When free carriers (electrons) in strontium germanate in P1̄ is calculated with r2SCAN with spin–orbit coupling, the Seebeck coefficient α for a doping density of 1e+18/cm³ at 600 K is -476 uV/K, the Seebeck coefficient α for a doping density of 1e+19/cm³ at 600 K is -281 uV/K and the Seebeck coefficient α for a doping density of 1e+20/cm³ at 600 K is -113 uV/K.
We ran DFT (r2SCAN) on ScAlTeO₆ in P3̄1c (300 K) and found that its cubic anharmonic force as a percentage of the harmonic force at classical thermal displacements is 12, its % of heat-carrying phonon scattering from 4ph processes is 2 and its percentage of κ_lat carried by phonon coherences is 2.
When Tl₃Bi₃PaSe₈ in R3̄m is calculated with r2SCAN+rVV10, the Pa-site μ_spin magnitude (incl. SOC) is 0.71 μB.
When Os₂NBr₈ in P1̄ is calculated with r2SCAN+rVV10, the E(VB) − E(VB−1) in the spin channel of the valence-band maximum is 0.03 eV.
When K₂CuV₂O₈ in P2₁2₁2 is calculated with r2SCAN+U, the computed VBM–CBM gap is 0.88 eV.
We ran DFT (r2SCAN) on Ba₃Pt₄Sn₄ in Immm and found that its N(E_F) is 0.50 per eV per atom.
When Sr7Sn23Sb2O32 in P1 is calculated with hybrid DFT (HSE06), the computed energy gap including spin-orbit interaction is 1.20 eV, the crystal density is 5.61 g cm⁻³ and the energy above the lowest-energy combination of other phases is 120 meV/atom.
When LiAsF₆·3H₂O in P6₃mc is calculated with r2SCAN+rVV10, the bulk modulus divided by modulus of rigidity is 1.87, the P-wave velocity V_P is 3.94 km/s, the S-wave velocity V_S is 2.20 km/s, the Debye sound velocity v_D is 2.45 km/s, the θ_D is 348 K and the κ_ph,min is 1.1 W/(m·K).
When a statistically disordered mixed crystal of MnPd₀.₅Ni₀.₅ in P4/mmm is calculated with DFT (r2SCAN), the V/N is 13.4 Å³ per atom.
We ran DFT (r2SCAN) on δ-lithium aluminate and found that its elastic modulus c11 is 350 GPa, its elastic modulus c12 is 127 GPa, its elastic modulus c13 is 101 GPa, its elastic modulus c33 is 227 GPa, its elastic modulus c44 is 180 GPa and its elastic modulus c66 is 195 GPa.
We ran r2SCAN+rVV10 on ordered CsCdAs₀.₅P₀.₅ in P4mm and found that its electron effective mass for density of states calculations is 0.35 m_e, its effective density of states in the conduction band at 300 K is 5.3e+18 cm^-3, its energy distance from the lowest conduction band to the next is 0.53 eV, its m_h* is 0.52 m_e, its hole DOS mass m_dh is 1.6 m_e and its valence band effective density of states N_v at 300 K is 5.1e+19 cm^-3.
We ran DFT (r2SCAN) on La3Ag2In2 in C2/m and found that its elastic modulus c44 is 33.1 GPa, its elastic modulus c55 is 21.0 GPa, its elastic modulus c66 is 15.9 GPa, its elastic modulus c15 is 12.7 GPa, its elastic modulus c25 is 4.1 GPa and its elastic modulus c35 is 7.7 GPa.